Computed values

Compound & Space group & Theory & Result \\
\hline
Ni2FeW & I4/mmm & DFT-r2SCAN & W local moment -0.37 Bohr magnetons; Fe local moment 2.53 Bohr magnetons; Ni local moment -0.13 Bohr magnetons \\
NaNpWO8S & C2 & r2SCAN+U & Np local moment 3.48 Bohr magnetons \\
Fe3MnB4 & Pm & DFT-r2SCAN & Mn local moment 2.43 Bohr magnetons \\
AmRbO2 & P6_3/mmc & DFT-r2SCAN & Am local moment 5.47 Bohr magnetons; O local moment -0.06 Bohr magnetons \\
A-site-ordered perovskite Sn4Cu3SrO12 & - & DFT-r2SCAN & Cu local moment 0.68 Bohr magnetons; O local moment 0.08 Bohr magnetons \\
PdPtAu & P3m1 & DFT-r2SCAN & Pd local moment 0.23 Bohr magnetons; Pt local moment 0.15 Bohr magnetons \\
VLaF5 & C2/c & r2SCAN+U & V local moment 2.25 Bohr magnetons \\
Ni6Co5V & Immm & DFT-r2SCAN & V local moment -0.74 Bohr magnetons \\
Zn4CuRh5 & P4/mmm & DFT-r2SCAN & Cu local moment 0.19 Bohr magnetons \\
V2TiS6 & C2/m & r2SCAN+rVV10 & Ti local moment 0.08 Bohr magnetons; V local moment 1.04 Bohr magnetons \\
CsTiSnCl6 & C2 & r2SCAN+U+rVV10 & Ti local moment 0.83 Bohr magnetons \\
YCa & P-3m1 & DFT-r2SCAN & Y local moment 0.35 Bohr magnetons \\
VFeNiPt & I-4m2 & DFT-r2SCAN & V local moment -1.62 Bohr magnetons; Fe local moment 2.87 Bohr magnetons; Ni local moment 0.45 Bohr magnetons; Pt local moment 0.18 Bohr magnetons \\
SnPuCsCl6 & C2 & r2SCAN+rVV10 & Pu local moment 4.70 Bohr magnetons \\
Pu3LiCl8 & R-3m & r2SCAN+rVV10 & Pu local moment 5.28 Bohr magnetons \\
ZrVAl6 & P4/mmm & DFT-r2SCAN & V local moment 0.19 Bohr magnetons \\